First-principles data

Crystal, Space group, System, Theory, Result
NbAt2Cl2, Immm, -, r2SCAN+rVV10, formation energy relative to the convex hull 0.0 meV/atom; mass density 6.21 g/cm^3; E_form (SOC) -0.941 eV atom⁻¹
PtHI, Ama2, -, DFT-HSE06, computed smallest direct gap 2.33 eV; computed energy gap including spin-orbit interaction 1.72 eV; computed minimum direct band gap with spin-orbit coupling 2.05 eV
TlCuPS3, P21/c, electrons, HSE06 + SOC, peak thermoelectric power factor per relaxation time at room temperature for a thermopower magnitude of 100 μV/K or more 2.9 ×10¹⁰ W/(m K² s); peak thermoelectric power factor per relaxation time at 600 K for a thermopower magnitude of 100 μV/K or more 13 ×10¹⁰ W/(m K² s)
La2CoPtN, P4/mmm, -, DFT-r2SCAN, "resistivity × MFP, worst axis 26.4 ×10⁻¹⁶ Ω m²"